First-principles data

At the r²SCAN+rVV10 level, ThNi2(0001) on vanadium pentoxide (001) shows a shortest distance across of 1.98 Å and an interface dipole of -4.03 eV.
At the r²SCAN+rVV10 level, platinum(111) on SrMg2As2(0001) shows a shortest distance across of 2.51 Å and an interface dipole of 2.46 eV.
At the r²SCAN+rVV10 level, cadmium tin arsenide (100) on cobalt chromite (100) shows a shortest distance across of 2.09 Å and an interface dipole of -0.581 eV.
According to r²SCAN+rVV10, niobium-germanium(110) on lanthanum hafnate (110) has a shortest distance across of 2.09 Å and an interface dipole of 1.12 eV.
At the r²SCAN+rVV10 level, TiTc(110) on calcium hydride iodide (001) shows a shortest distance across of 2.75 Å and an interface dipole of 1.21 eV.
At the r²SCAN+rVV10 level, indium(110) on silver oxide (100) shows a shortest distance across of 2.10 Å and an interface dipole of -0.186 eV.
At the r²SCAN+rVV10 level, tantalum phosphide (001) on aluminum(111) shows a shortest distance across of 2.66 Å.
According to r²SCAN+rVV10, PtTe(0001) on gallium arsenide (111)B has a shortest distance across of 2.67 Å and an interface dipole of -0.0530 eV.
According to r²SCAN+rVV10, NaInS2(10-14) on strontium bismuth tantalate (100) has a shortest distance across of 2.19 Å and an interface dipole of -1.35 eV.
At the r²SCAN+rVV10 level, Fm-3m Au(111) on P-31m CaSb2O6(11-20) shows a shortest distance across of 2.15 Å and an interface dipole of -1.12 eV.
According to r²SCAN+rVV10, TaRu(101) on palladium sulfide (001) has a shortest distance across of 2.29 Å and an interface dipole of -0.48 eV.
At the r²SCAN+rVV10 level, nickel carbide (01-12) on CuPN2(100) shows a shortest distance across of 1.90 Å.